Simulation summary

| Crystal | Method | Remark | Result |
|---|---|---|---|
| Ir(001)/K-terminated cubic perovskite-type KMgF3(001) stack | r2SCAN+rVV10 | this method failed a lab check: a work of adhesion's change between two substrates | work of separation 0.39 J/m²; work of adhesion (at most twice the metal's surface energy) 0.39 J/m²; contact angle 153 degrees |
| tetragonal BaSrTi2O6(110) [perovskite (100)] covered by orthorhombic Cr3C2(001) | r2SCAN+rVV10 | this method failed a lab check: work of separation | work of separation 3.22 J/m² |
| fcc Cu(111) covered by tetragonal Nb5Se4(110), fit 4 | r2SCAN+rVV10 | - | work of separation 1.70 J/m²; shortest distance across 2.43 Å; contact potential -1.14 eV |
| Co(0001)/Mo-terminated A15-type Mo3Si(001) stack | r2SCAN+rVV10 | this method failed its lab check | work of separation 3.87 J/m²; work of adhesion (at most twice the metal's surface energy) 3.87 J/m²; contact angle 59 degrees |
| Pm-3m TiRe(100) on Fm-3m TaC(100) | r2SCAN+rVV10 | - | work of separation 6.75 J/m²; shortest distance across 2.03 Å; contact potential 0.636 eV |
| α-W(100) covered by cubic NbN(100) | r2SCAN+rVV10 | - | work of separation 6.77 J/m²; shortest distance across 2.09 Å; contact potential -0.96 eV |
| Zn(0001)/rhombohedral trifluoride-type AlF3(10−10) stack | r2SCAN+rVV10 | this method failed a lab check: a work of adhesion's change between two substrates | work of separation 0.17 J/m²; work of adhesion (at most twice the metal's surface energy) 0.17 J/m²; contact angle 135 degrees |
| cubic CoSi2(111) covered by rhombohedral Zr3O(0001) | r2SCAN+rVV10 | - | work of separation 4.07 J/m²; shortest distance across 2.51 Å; contact potential -0.86 eV |
| hexagonal BaAgP(0001) covered by orthorhombic ZrSi(010) | r2SCAN+rVV10 | this method failed a lab check: work of separation | work of separation 0.734 J/m² |
| Fm-3m VN(100) on Fm-3m SrSe(100) | r2SCAN+rVV10 | this method failed a lab check: work of separation | work of separation 0.57 J/m² |
| rock-salt CdO(100) covered by tetragonal BaTiO3(110) | r2SCAN+rVV10 | - | work of separation 0.83 J/m²; shortest distance across 2.22 Å; interface dipole -0.05 eV |
| P42/mnm FeGa3(111) on P63/mmc MoSe2(0001) | r2SCAN+rVV10 | - | work of separation 0.612 J/m²; shortest distance across 2.52 Å; interface dipole -0.184 eV |
| cubic CdSe(100) covered by NaCl-type ErAs(100) | r2SCAN+rVV10 | this method failed a lab check: work of separation | work of separation 0.626 J/m² |
| tetragonal Hf2Si(001) covered by hexagonal TiSe(10-10) | r2SCAN+rVV10 | - | work of separation 2.86 J/m²; shortest distance across 2.57 Å; contact potential -0.325 eV |
| C-type Lu2O3(100) covered by orthorhombic perovskite NaMgF3(101) | r2SCAN+rVV10 | - | work of separation 1.36 J/m²; shortest distance across 2.00 Å; interface dipole 0.238 eV |
| tetragonal Si3Ge(112) [diamond structure (110)] covered by L21 Co2MnGe(110) | r2SCAN+rVV10 | this method failed a lab check: work of separation | work of separation 3.30 J/m² |
| orthorhombic Li2PdO2(001) covered by tetragonal W5Si3(110) | r2SCAN+rVV10 | this method failed a lab check: work of separation | work of separation 2.13 J/m² |
| perovskite LaRhO3(110) covered by α2-Ti3Al(0001) | r2SCAN+rVV10 | this method failed a lab check: work of separation | work of separation 5.05 J/m² |
| cubic Sc2O3(100) covered by cubic Xe(100) | r2SCAN+rVV10 | - | work of separation 0.19 J/m²; shortest distance across 3.36 Å; interface dipole -0.47 eV |
| Mo(110)/lithium niobate-type LiNbO3(11−20) stack | r2SCAN+rVV10 | this method failed a lab check: a work of adhesion's change between two substrates | work of separation 2.19 J/m²; work of adhesion (at most twice the metal's surface energy) 2.19 J/m²; contact angle 111 degrees |
| trigonal BaMg2P2(10-11) covered by tetragonal CdSiAs2(110) | r2SCAN+rVV10 | - | work of separation 0.59 J/m²; shortest distance across 2.32 Å; interface dipole 1.75 eV |
| Pc Ag2ZnSiO4(010) on Fdd2 PtF4(110) | r2SCAN+rVV10 | - | work of separation 1.47 J/m²; shortest distance across 2.06 Å; interface dipole -1.67 eV |
| SnSe(010) [Cmcm] covered by TaN(10-10) [P-6m2] | r2SCAN+rVV10 | this method failed a lab check: work of separation | work of separation 0.90 J/m² |
| α-GaGeTe(0001) covered by cubic GaAs(111)A, fit 2 | r2SCAN+rVV10 | - | work of separation 0.368 J/m²; shortest distance across 3.17 Å; interface dipole 0.559 eV |